With HSE06, we obtain for CaO₆PbZr₂ (space group Pmc2₁) a calculated least direct gap of 4.46 eV.
Calculations on Ag₅Al (space group P4/mmm) (6 GPa) with AM05 yield a density of states within about 0.2 eV of the Fermi level of 0.276 states/eV per atom.
Calculations on Hf5As4 (space group I4/m) with r²SCAN (remark: the magnetic order is undecided) yield a magnetic moment of 0.1 μB per atom.
Calculations on hole transport in natisite-type lithium titanium silicate with HSE06 + SOC yield a Seebeck coefficient at 900 K (doping 1e+18 per cm³) of 719 μV/K, a Seebeck coefficient at 900 K (doping 1e+19 per cm³) of 521 μV/K, a Seebeck coefficient at 900 K (doping 1e+20 per cm³) of 326 μV/K and a Seebeck coefficient at 900 K (doping 1e+21 per cm³) of 160 μV/K.
Calculations on scheelite-type INaO₄ ((001)-plane biaxial strain: -0.5%) with GGA-PBEsol yield a static dielectric constant of 9. When unstrained INaO4 (scheelite structure, I41/a) is measured, the static permittivity is 6.3 (polycrystal, 298 K).
Calculations on AgMg₂Nb₂O₈ (space group P-1) with r²SCAN yield an electron effective mass of 24.00 electron masses.
With r²SCAN, we obtain for magnesium silicon phosphide (010) (space group Pna2₁) (P-terminated, with MgSi beneath) an outer atoms move out from slab middle (P) of 0.19 Å.
With r²SCAN, we obtain for FeSi-type SbZr (110) (Sb-terminated, with SbZr beneath) a surface energy of 1.2 J/m².
With r²SCAN, we obtain for Mg₂N₆Ta₂Ti (space group C2/m) a shear modulus of 107 GPa, a Young's modulus of 268 GPa, a Poisson ratio of 0.26, a density of 7.31 g/cm³, a hydrostatic bulk modulus of 177 GPa and a universal anisotropy index of 3.0.
With r²SCAN, we obtain for CaIn₆Sn₂ (space group P-3m1) a states at the Fermi level per eV per atom of its element (Ca 3d) of 0.27, a states at the Fermi level per eV per atom of its element (In 5s) of 0.12, a states at the Fermi level per eV per atom of its element (In 5p) of 0.28, a states at the Fermi level per eV per atom of its element (Sn 5s) of 0.074 and a states at the Fermi level per eV per atom of its element (Sn 5p) of 0.38.
With r²SCAN+rVV10, we obtain for As₄Ca₃In₂ (space group Pnnm) a density of 4.71 g/cm³, an energy above competing phases of -16 meV/atom and a cohesive energy of 3.73 eV/atom. Experimentally, As4Ca3In2 (orthorhombic) has a density of 4.69 g/cm³ (calculated from X-ray cell).
Calculations on C20H12CuN2O4 (space group P21/c) with r²SCAN+rVV10 shifted to the HSE06 gap yield an onset of direct absorption at 1 per μm of 3.50 eV, a calculated onset above band gap of 0.00 eV, an onset of direct absorption at 10 per μm of 4.64 eV, a direct absorption at 589 nm of 0.00 per μm and an efficiency of an ideal solar cell 0.5 μm thick by direct absorption of 0.4 %.
Calculations on MnNi₈Y₃ (space group R3m) with r²SCAN yield a bulk modulus of 134 GPa.
Calculations on the HfB₂/AlN(10-10) metal-semiconductor junction with r²SCAN yield an interface energy of 3.46 J/m².
With r²SCAN, we obtain for Al₄LaNi₂Sc (space group Amm2) a volume of 18 Å³ per atom.
With HSE06 + SOC, we obtain for Ge7Si25 (space group P1) a undoped conductivity over relaxation time (600 K) of 0.00040 ×10¹⁸ per Ω m s and a undoped conductivity over relaxation time (900 K) of 0.023 ×10¹⁸ per Ω m s.